Simulation summary

According to r2SCAN+SOC, Mn$_{2}$Te$_{2}$S [R-3m] has a MAE/V of -6.98 MJ/m³, an anisotropy energy E$_{ani}$ of -2.5 meV per magnetic atom and a spin-only magnetisation of 0.81 T.
According to r2SCAN+SOC, CuMnS4 [P21/c] has a MAE/V of 0.014 MJ/m³, an anisotropy energy E$_{ani}$ of 0.0090 meV per magnetic atom, a μ₀H_K of 0.075 T, a magnetic hardness parameter √(K/(μ₀M_s²)) of 0.28, a theoretical limit of the magnetic energy product (BH)_max of 24 kJ/m³ and a spin-only magnetisation of 0.47 T.
At the r2SCAN+SOC level, Al$_{2}$Mn [Pnma] shows a MAE/V of 0.10 MJ/m³.
According to r2SCAN+SOC, V$_{2}$HfNa$_{3}$S$_{6}$ [C2/m] has a MAE/V of 0.080 MJ/m³ and an anisotropy energy E$_{ani}$ of 0.056 meV per magnetic atom.
At the r2SCAN+SOC level, Ni$_{9}$Sc$_{2}$Y [R-3m] shows a MAE/V of -0.18 MJ/m³, an anisotropy energy E$_{ani}$ of -0.019 meV per magnetic atom and a spin-only magnetisation of 0.14 T.
According to r2SCAN+SOC, Co$_{9}$Ti$_{2}$Sc [R-3m] has a MAE/V of 0.90 MJ/m³, an anisotropy energy E$_{ani}$ of 0.095 meV per magnetic atom, a μ₀H_K of 2.6 T, a magnetic hardness parameter √(K/(μ₀M_s²)) of 1.23, a theoretical limit of the magnetic energy product (BH)_max of 150 kJ/m³ and a spin-only magnetisation of 0.87 T.
At the r2SCAN+SOC level, RuCo$_{5}$Zr$_{6}$ [Cmmm] shows a MAE/V of 0.0091 MJ/m³ and a spin-only magnetisation of 0.30 T.